Crystal, Symmetry, Method, First-neighbor distance r(W–S) [Å], First-neighbor distance r(Cr–Se) [Å]
W2CrSe2S4, "R3m, rhombohedral", r²SCAN+rVV10, 2.41, 2.44